Calculated properties

When ScPdGa (P6̄m2) is calculated with GGA-PBEsol, the cell volume is 50.66 Å³ and the number of atoms in the cell is 3.
When Sn₃S₅ (P2₁/m) is calculated with r2SCAN+rVV10, the cell volume is 390.9 Å³ and the number of formula units Z is 2.
We ran HSE06+D3 on Mg₂Al₂S₃Te₂ (P3̄m1) and found that its cell volume (Z = 1) is 215.5 Å³.
When LiAsO3 (R-3c) is calculated with GGA-PBEsol, the cell volume (hexagonal axes, 30 atoms) is 330.2 Å³.
When YCuW2O8 (P2/c) is calculated with HSE06, the cell volume (Z = 2) is 298.8 Å³ and the volume per atom is 12.45 Å³.
When LiHfIrSn (F4̄3m) is calculated with LDA, the cell volume (16 atoms) is 254.2 Å³.
We ran r²SCAN on Ba₂CdO₃ (Immm) and found that its cell volume is 226.1 Å³ and its number of formula units Z is 2.
When KOs₂O₆ (Amm2) is calculated with GGA-PBE, the cell volume is 247.1 Å³ and the number of atoms in the cell is 18.